Calculated properties

Task: estimate the PBEsol + spin-orbit coupling result for LuZnSn2 [No. 129].
Answer: free-carrier plasma frequency 5.2 eV, root-mean-square Fermi velocity 0.74 ×10⁶ m/s, DOS at EF summed over both spin channels 0.41 per eV per atom, electron–phonon mass-enhancement parameter λ 0.57, transport electron-phonon coupling constant 0.57 and phonon energy at 50% of the integrated transport EPC strength λtr 9.6 meV

Q: What does DFT-r2SCAN give for ErNiP [No. 194]?
A: The free-carrier plasma frequency is 3.7 eV, the root-mean-square Fermi velocity is 0.44 ×10⁶ m/s, the ħω_ln is 18 meV, the λ-weighted rms phonon frequency √⟨ω²⟩ is 24 meV, the electron-phonon coupling constant λ times mean square phonon energy is 190 meV² and the λ-weighted median phonon energy is 18 meV.

Q: What does DFT-r2SCAN give for CaAuSn [No. 44]?
A: The free-carrier plasma frequency is 3.5 eV, the root-mean-square Fermi velocity is 0.55 ×10⁶ m/s, the DOS at EF summed over both spin channels is 0.37 per eV per atom, the electron–phonon mass-enhancement parameter λ is 0.43, the transport electron-phonon coupling constant is 0.41 and the phonon energy at 50% of the integrated transport EPC strength λtr is 8.8 meV.

Task: estimate the DFT-r2SCAN result for Nb3B4 [No. 71].
Answer: a-axis plasma energy 6.3 eV, b-axis plasma energy 5.7 eV and c-axis plasma frequency 5.5 eV

Q: What does PBEsol + spin-orbit coupling give for Ca2Pt2Cd [No. 71]?
A: The free-carrier plasma frequency is 4.6 eV, the root-mean-square Fermi velocity is 0.65 ×10⁶ m/s, the ħω_ln is 11 meV, the λ-weighted rms phonon frequency √⟨ω²⟩ is 14 meV, the electron-phonon coupling constant λ times mean square phonon energy is 44 meV² and the λ-weighted median phonon energy is 10 meV.

Q: What does DFT-r2SCAN give for Rh2ZnIn [No. 123]?
A: The free-carrier plasma frequency is 5.4 eV, the root-mean-square Fermi velocity is 0.73 ×10⁶ m/s, the DOS at EF summed over both spin channels is 0.32 per eV per atom, the electron–phonon mass-enhancement parameter λ is 0.09, the transport electron-phonon coupling constant is 0.10 and the phonon energy at 50% of the integrated transport EPC strength λtr is 16 meV.

Task: estimate the DFT-r2SCAN result for MgNb3Ru4 [No. 139].
Answer: free-carrier plasma frequency 3.4 eV, root-mean-square Fermi velocity 0.41 ×10⁶ m/s, DOS at EF summed over both spin channels 0.41 per eV per atom, electron–phonon mass-enhancement parameter λ 0.66, transport electron-phonon coupling constant 0.71 and phonon energy at 50% of the integrated transport EPC strength λtr 16 meV

Q: What does PBEsol + spin-orbit coupling give for BaIr2B2 [No. 139]?
A: The free-carrier plasma frequency is 3.2 eV, the root-mean-square Fermi velocity is 0.54 ×10⁶ m/s, the ħω_ln is 23 meV, the λ-weighted rms phonon frequency √⟨ω²⟩ is 37 meV, the electron-phonon coupling constant λ times mean square phonon energy is 360 meV² and the λ-weighted median phonon energy is 22 meV.

Task: estimate the PBEsol + spin-orbit coupling result for VWMo2 [No. 225].
Answer: free-carrier plasma frequency 7.4 eV, root-mean-square Fermi velocity 0.80 ×10⁶ m/s, DOS at EF summed over both spin channels 0.49 per eV per atom, electron–phonon mass-enhancement parameter λ 0.24, transport electron-phonon coupling constant 0.23 and phonon energy at 50% of the integrated transport EPC strength λtr 28 meV

Q: What does DFT-PBEsol give for FeCu2Al7 [P4/mnc]?
A: The free-carrier plasma frequency is 3.2 eV, the root-mean-square Fermi velocity is 0.47 ×10⁶ m/s, the DOS at EF summed over both spin channels is 0.24 per eV per atom, the electron–phonon mass-enhancement parameter λ is 0.33, the transport electron-phonon coupling constant is 0.31 and the phonon energy at 50% of the integrated transport EPC strength λtr is 22 meV.

Q: What does DFT-r2SCAN give for Th [No. 225]?
A: The free-carrier plasma frequency is 7.3 eV, the root-mean-square Fermi velocity is 0.73 ×10⁶ m/s, the DOS at EF summed over both spin channels is 1.20 per eV per atom, the electron–phonon mass-enhancement parameter λ is 0.62, the transport electron-phonon coupling constant is 0.56 and the phonon energy at 50% of the integrated transport EPC strength λtr is 8.3 meV.

Q: What does DFT-r2SCAN give for Ti2CdC MAX phase?
A: The free-carrier plasma frequency is 4.2 eV, the root-mean-square Fermi velocity is 0.48 ×10⁶ m/s, the DOS at EF summed over both spin channels is 0.43 per eV per atom, the electron–phonon mass-enhancement parameter λ is 0.23, the transport electron-phonon coupling constant is 0.27 and the phonon energy at 50% of the integrated transport EPC strength λtr is 25 meV.

Q: What does DFT-r2SCAN give for Hf2NbC3 [No. 164]?
A: The free-carrier plasma frequency is 4.8 eV, the root-mean-square Fermi velocity is 0.65 ×10⁶ m/s, the ħω_ln is 30 meV, the λ-weighted rms phonon frequency √⟨ω²⟩ is 45 meV, the electron-phonon coupling constant λ times mean square phonon energy is 1100 meV² and the λ-weighted median phonon energy is 24 meV.

Q: What does DFT-r2SCAN give for B2 RhAl [No. 221]?
A: The free-carrier plasma frequency is 5.0 eV, the root-mean-square Fermi velocity is 0.76 ×10⁶ m/s, the ħω_ln is 21 meV, the λ-weighted rms phonon frequency √⟨ω²⟩ is 26 meV, the electron-phonon coupling constant λ times mean square phonon energy is 76 meV² and the λ-weighted median phonon energy is 20 meV.

Q: What does DFT-r2SCAN give for Ca2Ni2Rh [Immm]?
A: The free-carrier plasma frequency is 3.5 eV, the root-mean-square Fermi velocity is 0.47 ×10⁶ m/s, the DOS at EF summed over both spin channels is 0.39 per eV per atom, the electron–phonon mass-enhancement parameter λ is 0.14, the transport electron-phonon coupling constant is 0.15 and the phonon energy at 50% of the integrated transport EPC strength λtr is 16 meV.

Task: estimate the PBEsol + spin-orbit coupling result for BaSn5 [No. 191].
Answer: free-carrier plasma frequency 6.1 eV, root-mean-square Fermi velocity 0.97 ×10⁶ m/s, ħω_ln 6.9 meV, λ-weighted rms phonon frequency √⟨ω²⟩ 8.6 meV, electron-phonon coupling constant λ times mean square phonon energy 61 meV² and λ-weighted median phonon energy 6.0 meV

Q: What does DFT-r2SCAN give for ThPt [No. 63]?
A: The free-carrier plasma frequency is 5.1 eV, the root-mean-square Fermi velocity is 0.63 ×10⁶ m/s, the ħω_ln is 7.9 meV, the λ-weighted rms phonon frequency √⟨ω²⟩ is 9.5 meV, the electron-phonon coupling constant λ times mean square phonon energy is 31 meV² and the λ-weighted median phonon energy is 8.6 meV.

Task: estimate the DFT-r2SCAN result for La2Ni2In [No. 127].
Answer: a-axis plasma energy 3.4 eV and c-axis plasma frequency 4.1 eV

Q: What does PBEsol + spin-orbit coupling give for BaAuGe3 [No. 107]?
A: The free-carrier plasma frequency is 4.8 eV, the root-mean-square Fermi velocity is 0.88 ×10⁶ m/s, the ħω_ln is 13 meV, the λ-weighted rms phonon frequency √⟨ω²⟩ is 16 meV, the electron-phonon coupling constant λ times mean square phonon energy is 89 meV² and the λ-weighted median phonon energy is 13 meV.

Task: estimate the PBEsol + spin-orbit coupling result for Hf2SnC MAX phase [P63/mmc].
Answer: free-carrier plasma frequency 4.9 eV, root-mean-square Fermi velocity 0.64 ×10⁶ m/s, DOS at EF summed over both spin channels 0.38 per eV per atom, electron–phonon mass-enhancement parameter λ 0.34, transport electron-phonon coupling constant 0.35 and phonon energy at 50% of the integrated transport EPC strength λtr 16 meV

Q: What does DFT-r2SCAN give for Mg4AuIn2 [I4/mmm]?
A: The free-carrier plasma frequency is 6.9 eV, the root-mean-square Fermi velocity is 1.17 ×10⁶ m/s, the ħω_ln is 12 meV, the λ-weighted rms phonon frequency √⟨ω²⟩ is 16 meV, the electron-phonon coupling constant λ times mean square phonon energy is 90 meV² and the λ-weighted median phonon energy is 10 meV.

Q: What does DFT-r2SCAN give for α-LaC2?
A: The a-axis plasma energy is 5.2 eV and the c-axis plasma frequency is 6.6 eV.

Q: What does DFT-r2SCAN give for Hf3Se2 [I4/mmm]?
A: The a-axis plasma energy is 4.3 eV and the c-axis plasma frequency is 1.1 eV.

Q: What does DFT-r2SCAN give for Ti2GeSi [No. 38]?
A: The free-carrier plasma frequency is 2.6 eV, the root-mean-square Fermi velocity is 0.37 ×10⁶ m/s, the ħω_ln is 25 meV, the λ-weighted rms phonon frequency √⟨ω²⟩ is 30 meV, the electron-phonon coupling constant λ times mean square phonon energy is 140 meV² and the λ-weighted median phonon energy is 26 meV.

Q: What does DFT-r2SCAN give for Ti4N5 [No. 87]?
A: The free-carrier plasma frequency is 3.6 eV, the root-mean-square Fermi velocity is 0.47 ×10⁶ m/s, the DOS at EF summed over both spin channels is 0.22 per eV per atom, the electron–phonon mass-enhancement parameter λ is 1.01, the transport electron-phonon coupling constant is 1.06 and the phonon energy at 50% of the integrated transport EPC strength λtr is 18 meV.

Task: estimate the DFT-r2SCAN result for Sn4P3 [No. 166].
Answer: a-axis plasma energy 5.2 eV and c-axis plasma frequency 3.6 eV

Task: estimate the PBEsol + spin-orbit coupling result for Re3N [P-6m2].
Answer: free-carrier plasma frequency 6.1 eV, root-mean-square Fermi velocity 0.62 ×10⁶ m/s, DOS at EF summed over both spin channels 0.44 per eV per atom, electron–phonon mass-enhancement parameter λ 0.46, transport electron-phonon coupling constant 0.49 and phonon energy at 50% of the integrated transport EPC strength λtr 22 meV

Q: What does DFT-r2SCAN give for Er2Mg3Ru [No. 123]?
A: The free-carrier plasma frequency is 4.9 eV, the root-mean-square Fermi velocity is 0.73 ×10⁶ m/s, the DOS at EF summed over both spin channels is 0.40 per eV per atom, the electron–phonon mass-enhancement parameter λ is 0.22, the transport electron-phonon coupling constant is 0.20 and the phonon energy at 50% of the integrated transport EPC strength λtr is 18 meV.

Task: estimate the DFT-r2SCAN result for SmCuPb [No. 186].
Answer: a-axis plasma energy 2.1 eV and c-axis plasma frequency 1.2 eV

Q: What does PBEsol + spin-orbit coupling give for HfTe4 [No. 124]?
A: The free-carrier plasma frequency is 2.3 eV, the root-mean-square Fermi velocity is 0.46 ×10⁶ m/s, the DOS at EF summed over both spin channels is 0.28 per eV per atom, the electron–phonon mass-enhancement parameter λ is 0.26, the transport electron-phonon coupling constant is 0.29 and the phonon energy at 50% of the integrated transport EPC strength λtr is 12 meV.

Task: estimate the PBEsol + spin-orbit coupling result for HfPdPtAu [I-4m2].
Answer: a-axis plasma energy 4.2 eV and c-axis plasma frequency 5.4 eV

Task: estimate the DFT-r2SCAN result for YRh4B4 [P42/nmc].
Answer: a-axis plasma energy 4.1 eV and c-axis plasma frequency 3.2 eV